Calculated properties

Zr4S3Se5 [P3m1] by PBE+D3(BJ) -> unit cell volume 276.5 Å³, number of formula units Z 1
Li2Te (lithium telluride) [Pnma] by r²SCAN+rVV10 -> unit-cell volume (Z = 4) 254.3 Å³
CO2 (carbon dioxide) [Cmce] by DFT-LDA -> cell volume V (Z = 4) 148.9 Å³
As4TeSe5 [P-1] by r²SCAN+rVV10 -> cell volume V 539.4 Å³, number of formula units Z 2
B1 lanthanum nitride by vdW-DF2 -> volume of the conventional unit cell 158.7 Å³, number of formula units Z 4
SnHgCu2Te4 [Pnma] by DFT (PBEsol) -> cell volume V 932.5 Å³, number of atoms in the cell 32, volume per atom 29.14 Å³
Cu2PtBr6 [R-3] by r²SCAN+D4 -> conventional cell volume (hexagonal axes, 27 atoms) 680.7 Å³, volume per atom 25.21 Å³
NbLiN2 [P2_1/m] by r²SCAN+rVV10 -> volume of the conventional unit cell 83.12 Å³, number of formula units Z 2
tetragonal rutile tin dioxide by DFT-LDA -> unit cell volume (6 atoms) 71.58 Å³, volume per atom 11.93 Å³
DyFe2B6 [Immm] by DFT (r2SCAN) -> volume of the unit cell 159.7 Å³, number of formula units Z 2
AgKRbAs [P2_1/m] by PET-MAD-S 1.6 (machine-learned potential) -> volume of the conventional unit cell 250.5 Å³, number of atoms in the cell 8, volume per atom 31.31 Å³
Al3SnTiZr3 [Pm] by PET-OMat-S (machine-learned potential) -> cell volume (Z = 1) 155.0 Å³
SrBaCl4 [P4/mmm] by r²SCANh -> unit cell volume (6 atoms) 183.7 Å³, volume per atom 30.62 Å³
Bi3Ba [C2/m] by MACE-MPA-0 (machine-learned potential) -> cell volume V 617.4 Å³, number of atoms in the cell 16
AuCsBr3 perovskite [I4/mmm] by PBE0 -> unit-cell volume 742.6 Å³, number of formula units Z 4
Cu5Mg3 [C222] by EAM (force field) -> unit cell volume (Z = 2) 256.6 Å³
CdGa2GeAs4 [I-42m] by r²SCAN+rVV10 -> unit cell volume (Z = 2) 378.9 Å³
Mn2FeCl6 [P21212] by r²SCAN+U+rVV10 -> unit cell volume 387.9 Å³, number of atoms in the cell 18
Zr3Pt4As4 [I-42m] by DFT (PBEsol) -> conventional cell volume 449.2 Å³, number of formula units Z 2
Pt2Ti [Cmcm] by MACE-MPA-0 (machine-learned potential) -> unit cell volume (Z = 4) 187.1 Å³
Na3YCu2Se4 [P21/m] by hybrid DFT (HSE06) -> unit cell volume 436.4 Å³, number of formula units Z 2
SnTiMg2O6 [R3] by DFT (PBE) -> unit cell volume (hexagonal axes, 30 atoms) 333.4 Å³
infinite-layer CuSrO2 [P4/mmm] by optPBE-vdW -> unit cell volume 54.81 Å³, number of formula units Z 1, volume per atom 13.70 Å³
VMnNaF6 [P312] by DFT (PBEsol) -> unit cell volume 121.0 Å³, number of atoms in the cell 9, volume per atom 13.44 Å³